Task: estimate the HSE result for the hydrogen–fluorine complex (H$_{i}$–F$_{i}$) in monoclinic hafnium oxide [P2$_1$/c] (remark: F_i–H_i can rearrange into a lower defect; shallow levels aren't counted).
Answer: max. stable charge state 1 e and lowest stable net charge -2 e

Task: estimate the HSE result for the nitrogen–hafnium complex (NO–HfSi) in quartz (silica) [P3$_2$21] (remark: the host may rearrange around Hf_Si–N_O(+4); Hf_Si–N_O(+4) may not be converged; shallow levels aren't counted).
Answer: max. stable charge state 4 e

Q: What does HSE give for the vacancy–vacancy complex (VZn–VTe) in zinc telluride (remark: shallow levels aren't counted)?
A: The max. stable charge state is 0 e and the lowest stable net charge is -2 e.

Task: estimate the HSE result for Sn on Si's site next to Te on Si's site in diamond cubic Si [Fd-3m] (remark: shallow levels aren't counted).
Answer: max. stable charge state 2 e and lowest stable net charge 0 e